intermetallic Ca3Zn4Ga2 [C2/m, #12]; r2SCAN; absorption cross section per unit volume of a small sphere in water from 400 to 700 nm 18 μm²/μm³; absorption cross section per unit volume of a small sphere in water from 700 to 1350 nm 5.9 μm²/μm³
cadmium oxide (CdO) [P3m1, #156]; r2SCAN; mean onsite force constant of the cadmium atoms 144 N/m; mean onsite force constant of the oxygen atoms 151 N/m
tin phosphide (SnP15) [P-1, #2]; r2SCAN+rVV10; bulk modulus B 27 GPa
Hf2Zn3Al3 [Pmmm]; MS-B86bl; electronic DOS in a window of about ±0.2 eV centered on the Fermi energy 0.269 states/eV per atom